DFT results

1. orthorhombic Cu$_2$CaGeS$_2$Te$_2$ [Fmm2, #42]: TASK computed electronic band gap 1.50 eV
2. monoclinic CF$_4$ [C2/c, #15]: HSE06+D3 computed electronic band gap 11.81 eV
3. tetragonal Fr$_2$PdF$_4$ [P4/mmm, #123]: DFT-HSE06 computed electronic band gap 4.16 eV
4. monoclinic Cs$_2$Li$_2$PuO$_4$ [C2/m, #12]: DFT-HSE06 computed electronic band gap 3.47 eV